{"compound": "Mg2Si2As3P", "space_group": "C2", "method": "DFT (r2SCAN)", "hole Fröhlich polaron binding energy [meV]": 12, "electron Fröhlich polaron binding energy [meV]": 12}
{"compound": "MgCr2O10P2", "space_group": "P-1", "method": "r2SCAN+U", "formation energy relative to the convex hull [meV atom⁻¹]": 76, "calculated density [g/cc]": 3.59}
{"compound": "C6H8N2O2Se", "space_group": "P21/c", "system": "using the C6H8N2O2S cell parameters", "method": "HSE06+D3(BJ)", "theoretical bandgap energy [eV]": 3.8}
{"compound": "MoTaS3Se", "space_group": "Cm", "method": "rVV10", "N(E) within ~0.2 eV of E_F [states/eV per atom]": 0.552, "G_VRH [GPa]": 32.37, "polycrystalline Young's modulus (Hill) [GPa]": 80.90, "polycrystalline Poisson's ratio ν (Hill average)": 0.250}